Computed values

Within r2SCAN, tetragonal BaMg2AgAu (I4mm, No. 107) is found to have an interband ε_2 at 0.5 eV of 65, an interband ε_2 at 0.75 eV of 60, an interband ε_2 at 1 eV of 50, an interband ε_2 at 1.25 eV of 29, an interband ε_2 at 1.5 eV of 19 and an interband ε_2 at 2 eV of 10.

rhombohedral BaZr4S8 (R-3m, No. 166) was studied in r2SCAN+rVV10, where its interband ε_2 at 0.5 eV equals 3.9, its interband ε_2 at 0.75 eV equals 0.70, its interband ε_2 at 1 eV equals 0.14, its interband ε_2 at 1.25 eV equals 0.02, its interband ε_2 at 1.5 eV equals 0.05 and its interband ε_2 at 2 eV equals 0.12.

cubic FeRuPtGa (F-43m, No. 216) was studied in r2SCAN, where its interband ε_2 at 3 eV equals 19 and its interband ε_2 at 5 eV equals 8.3.

Within r2SCAN, Hf2ZrS (Cmcm) is found to have an interband ε_2 at 3 eV of 16 and an interband ε_2 at 5 eV of 8.7.

Within r2SCAN, Ag5Al (Cm) is found to have an interband ε_2 at 3 eV of 4.8 and an interband ε_2 at 5 eV of 3.9.

Within r2SCAN, monoclinic Rh2Ge3 (C2/m, No. 12) is found to have an interband ε_2 at 3 eV of 15 and an interband ε_2 at 5 eV of 13.

ScAu2Ge (Cmcm) was studied in r2SCAN, where its interband ε_2 at 0.5 eV equals 29, its interband ε_2 at 0.75 eV equals 16, its interband ε_2 at 1 eV equals 19, its interband ε_2 at 1.25 eV equals 26, its interband ε_2 at 1.5 eV equals 24 and its interband ε_2 at 2 eV equals 27.

Ag5In2O6 (P-31m) was studied in r2SCAN, where its interband ε_2 at 3 eV equals 3.1 and its interband ε_2 at 5 eV equals 3.6.

rhombohedral La2Pd15Au2 (R-3m, No. 166) was studied in r2SCAN, where its interband ε_2 at 0.5 eV equals 86, its interband ε_2 at 0.75 eV equals 52, its interband ε_2 at 1 eV equals 40, its interband ε_2 at 1.25 eV equals 28, its interband ε_2 at 1.5 eV equals 23 and its interband ε_2 at 2 eV equals 19.

Within r2SCAN, hexagonal ThRhAl (P-62m, No. 189) is found to have an interband ε_2 at 3 eV of 16 and an interband ε_2 at 5 eV of 10.

tetragonal SrAu2Zn6 (P4/mmm, No. 123) was studied in r2SCAN, where its interband ε_2 at 3 eV equals 6.7 and its interband ε_2 at 5 eV equals 2.6.

CuAuSb (P4/nmm) was studied in r2SCAN, where its interband ε_2 at 3 eV equals 11 and its interband ε_2 at 5 eV equals 5.2.

Within r2SCAN, tetragonal La4Y3 (I4/mmm, No. 139) is found to have an interband ε_2 at 3 eV of 8.8 and an interband ε_2 at 5 eV of 3.0.

Within r2SCAN, tetragonal La2Rh5Cu2Sb (P4/mbm, No. 127) is found to have an interband ε_2 at 3 eV of 14 and an interband ε_2 at 5 eV of 11.

tetragonal SmSbTe (P4/nmm, No. 129) was studied in r2SCAN+rVV10, where its interband ε_2 at 3 eV equals 12 and its interband ε_2 at 5 eV equals 14.

Within r2SCAN, cubic Ba2ZnPtO6 (Fm-3m, No. 225) is found to have an interband ε_2 at 0.5 eV of 3.4, an interband ε_2 at 0.75 eV of 7.1, an interband ε_2 at 1 eV of 4.4, an interband ε_2 at 1.25 eV of 3.1, an interband ε_2 at 1.5 eV of 5.0 and an interband ε_2 at 2 eV of 3.5.

orthorhombic Sc3NiIr2 (Cmmm, No. 65) was studied in r2SCAN, where its interband ε_2 at 3 eV equals 7.7 and its interband ε_2 at 5 eV equals 14.

Within r2SCAN, cubic TbBe13 (Fm-3c, No. 226) is found to have an interband ε_2 at 3 eV of 13 and an interband ε_2 at 5 eV of 11.

orthorhombic ordered Hf0.6Zr0.4 (Cmcm, No. 63) was studied in r2SCAN, where its interband ε_2 at 0.5 eV equals 22, its interband ε_2 at 0.75 eV equals 43, its interband ε_2 at 1 eV equals 43, its interband ε_2 at 1.25 eV equals 31, its interband ε_2 at 1.5 eV equals 32 and its interband ε_2 at 2 eV equals 27.

tetragonal ScHfInAl (P4mm, No. 99) was studied in r2SCAN, where its interband ε_2 at 3 eV equals 15 and its interband ε_2 at 5 eV equals 11.

Within r2SCAN, orthorhombic Ni3Zn (Pmmn, No. 59) is found to have an interband ε_2 at 3 eV of 9.0 and an interband ε_2 at 5 eV of 7.6.

monoclinic TiWAs4 (Cm, No. 8) was studied in r2SCAN, where its interband ε_2 at 3 eV equals 20 and its interband ε_2 at 5 eV equals 16.

orthorhombic Zr4AuGa3 (Pmm2, No. 25) was studied in r2SCAN, where its interband ε_2 at 0.5 eV equals 57, its interband ε_2 at 0.75 eV equals 43, its interband ε_2 at 1 eV equals 32, its interband ε_2 at 1.25 eV equals 20, its interband ε_2 at 1.5 eV equals 18 and its interband ε_2 at 2 eV equals 13.

orthorhombic TiSn2 (Fddd, No. 70) was studied in r2SCAN, where its interband ε_2 at 3 eV equals 16 and its interband ε_2 at 5 eV equals 11.